First-principles data

According to r²SCAN, Mg4CdSSe4 (space group No. 44) has a lowest optical phonon at the zone centre (negative if imaginary) of 47.13 cm⁻¹, a mean linear thermal expansion coefficient at 300 K of 4.850 10⁻⁶/K, a mean Grüneisen parameter at 300 K of 0.521, a heat capacity at constant pressure at 300 K of 229.8 J/(mol K) and an entropy at 298.15 K of 330.9 J/(mol K).
At the r²SCAN level, Ca2MgAu2Ga3 (space group No. 8) shows an energy above hull of 55 meV/atom, a cohesive energy of 3.27 eV/atom, a states at Fermi level of 0.41 per eV per atom, an unenhanced Sommerfeld coefficient of 7.68 mJ/(mol K²), a density of 7.17 g/cm³ and a formation energy with spin-orbit coupling of -0.632 eV/atom.
According to r²SCAN, harmonic, at constant volume, Na2Cd2OTe2 (space group No. 139) has a harmonic heat capacity at 298 K by r2SCAN of 166.6 J/(mol K).
At the r²SCAN level, Hf4NiSi (space group No. 124) shows an energy above hull of 40 meV/atom, a cohesive energy of 6.32 eV/atom, a states at Fermi level of 0.73 per eV per atom, an unenhanced Sommerfeld coefficient of 10.32 mJ/(mol K²), a density of 12.16 g/cm³ and a formation energy with spin-orbit coupling of -0.527 eV/atom.